DFT results

## ZrMnSi2 in Immm
r2SCAN results
rigidity modulus: 111 GPa
Young's modulus (Y): 261 GPa
Poisson ratio: 0.17
density: 5.67 g/cc
bulk modulus −V(∂P/∂V): 131 GPa
universal anisotropy index A^U: 0.13

## La2Pd4Ga3Sn in P-4m2
r2SCAN results
rigidity modulus: 20.4 GPa
Young's modulus (Y): 57.5 GPa
Poisson ratio: 0.41
density: 8.40 g/cc
bulk modulus −V(∂P/∂V): 105 GPa
universal anisotropy index A^U: 1.6

## Ir2Pt in I4/mmm
r2SCAN results
rigidity modulus: 161 GPa
Young's modulus (Y): 415 GPa
Poisson ratio: 0.29
density: 22 g/cc
bulk modulus −V(∂P/∂V): 332 GPa
universal anisotropy index A^U: 0.08

## Sc3NiSi3 in C2/m
r2SCAN results
rigidity modulus: 77.4 GPa
Young's modulus (Y): 191 GPa
Poisson ratio: 0.23
density: 3.95 g/cc
bulk modulus −V(∂P/∂V): 119 GPa
universal anisotropy index A^U: 0.06

## BiCrMoO6 in Pna21
r²SCAN+U results
rigidity modulus: 80 GPa
Young's modulus (Y): 196 GPa

## Ba2FeAs2O6 in C2/m
r²SCAN+U results
rigidity modulus: 14.6 GPa
Young's modulus (Y): 39.1 GPa
Poisson ratio: 0.34
density: 4.80 g/cc
bulk modulus −V(∂P/∂V): 33.6 GPa
universal anisotropy index A^U: 12

## Cs2B12I12 in R-3
r²SCAN+rVV10 results
rigidity modulus: 4.0 GPa
Young's modulus (Y): 10.6 GPa
Poisson ratio: 0.33
density: 4.07 g/cc
bulk modulus −V(∂P/∂V): 10.5 GPa
universal anisotropy index A^U: 1.2

## C5H6Br2S5 in P-1
r²SCAN+rVV10 results
rigidity modulus: 5.6 GPa
Young's modulus (Y): 14.2 GPa
Poisson ratio: 0.27
density: 2.29 g/cc
bulk modulus −V(∂P/∂V): 9.6 GPa
universal anisotropy index A^U: 4.4